Computed values

At the r2SCAN level, Ba3O (Cmme, #67) shows a conventional cell volume of 887.5 Å³ and a number of atoms in the cell of 16. According to Stillinger-Weber (force field), ordered Cd0.5Zn0.5S (R3m, #160) has a conventional cell volume (hexagonal axes, 12 atoms) of 265.9 Å³. According to PET-OMat-S (machine-learned potential), LiLaPbP2 (Pmmm) has a conventional cell volume (5 atoms) of 111.2 Å³. According to PBEsol, TiCuSrH6 (F-43m, #216) has a conventional cell volume (Z = 4) of 406.1 Å³. According to PET-OMat-S (machine-learned potential), In8Cu2AuPd (I4/mmm, #139) has a conventional cell volume (24 atoms) of 545.5 Å³. At the LAK level, LaBiAl2O6 (P4/mmm) shows a conventional cell volume (Z = 1) of 109.6 Å³ and a volume per atom of 10.96 Å³. At the PET-OMat-S (machine-learned potential) level, MoTa4Ti (F-43m, #216) shows a conventional cell volume of 446.1 Å³ and a number of formula units Z of 4. At the PBE level, SnHfC2 (P-4m2, #115) shows a conventional cell volume of 65.60 Å³ and a number of atoms in the cell of 4. At the HSE06 level, PbRhMnTi (F-43m, #216) shows a conventional cell volume (Z = 4) of 244.4 Å³. At the rVV10 level, ordered Mg0.2Hg0.4Zn0.4Se (I-4m2, #119) shows a conventional cell volume (20 atoms) of 542.4 Å³. According to r2SCAN+rVV10, Ni2Au2In5Bi (P3m1) has a conventional cell volume of 207.4 Å³ and a number of atoms in the cell of 10. According to AM05, PbZnS2 (R-3m) has a conventional cell volume (hexagonal axes, Z = 3) of 248.5 Å³.